Computed values

Within r²SCAN, Ag2F3 (C2/c) is found to have a constant-volume heat capacity at 50 K of 46.5 J/(mol K), a constant-volume heat capacity at 100 K of 77.5 J/(mol K), a constant-volume heat capacity at 200 K of 105.0 J/(mol K), a constant-volume heat capacity at 298 K of 114.5 J/(mol K), a constant-volume heat capacity at 600 K of 122.0 J/(mol K) and a constant-volume heat capacity at 1000 K of 123.5 J/(mol K).
Within r²SCAN, tetragonal La₂RuAu (P4/mmm) is found to have a ΔE_hull of 64 meV/atom, a cohesive energy of 4.91 eV atom⁻¹, a D(EF) of 0.76 per eV per atom, an unenhanced Sommerfeld coefficient γ of 7.20 mJ/(mol K²), a theoretical density of 9.74 g/cm³ and an energy of formation including the spin-orbit interaction of -0.516 eV atom⁻¹.
Co2Ni9As (P4/mmm) (-2.4% biaxial strain in the (001) plane, other dimensions held) was studied in PBEsol+DMFT, where its Sommerfeld coefficient equals 198.6 mJ/(mol K²).
rhombohedral Ni₂PtSn₄ (R3̄m) was studied in r²SCAN, where its ΔE_hull equals 2 meV/atom, its cohesive energy equals 4.31 eV atom⁻¹, its D(EF) equals 0.31 per eV per atom, its unenhanced Sommerfeld coefficient γ equals 5.11 mJ/(mol K²), its theoretical density equals 9.77 g/cm³ and its energy of formation including the spin-orbit interaction equals -0.294 eV atom⁻¹.